DFT results

We ran SG4 on Rb2AuF (space group R-3m) and found that its unit-cell volume (hexagonal axes) is 363.2 Å³ and its number of atoms in the cell is 12.

We ran r2SCAN on Sr2Ir2GaSn (space group P4mm) and found that its unit-cell volume is 148.5 Å³ and its number of atoms in the cell is 6.

When Ba3B2N4 (space group P212121) is calculated with r2SCAN, the unit-cell volume is 697.3 Å³ and the number of formula units Z is 4.

When ScAl2 (space group P63/mmc) is calculated with PBEsol, the unit-cell volume is 213.1 Å³, the number of atoms in the cell is 12 and the volume per atom is 17.76 Å³.

When Ta6W3Re (space group P21/m) is calculated with r2SCAN, the unit-cell volume is 337.4 Å³ and the number of atoms in the cell is 20.

We ran SevenNet-l3i5 (machine-learned potential) on Sr4PbTe5 (space group I4/mmm) and found that its unit-cell volume (20 atoms) is 753.4 Å³.

We ran SevenNet-0 (machine-learned potential) on Sr2ZrTiO6 (space group P4/mmm) and found that its unit-cell volume is 135.2 Å³ and its number of atoms in the cell is 10.

We ran PBEsol on Cs2GeCl5I (space group I4mm) and found that its unit-cell volume is 566.8 Å³ and its number of formula units Z is 2.

We ran PBEsol on CsNaCd2P2 (space group P4mm) and found that its unit-cell volume (6 atoms) is 161.6 Å³.

We ran LDA on GaBN2 (space group P-6m2) and found that its unit-cell volume is 48.60 Å³, its number of formula units Z is 1 and its volume per atom is 12.15 Å³.

We ran PBEsol on zinc blende CdS and found that its unit-cell volume is 198.4 Å³ and its number of formula units Z is 4.

When Ca2Cu2AsSb (space group Pmmn) is calculated with r2SCAN, the unit-cell volume is 260.0 Å³, the number of atoms in the cell is 12 and the volume per atom is 21.66 Å³.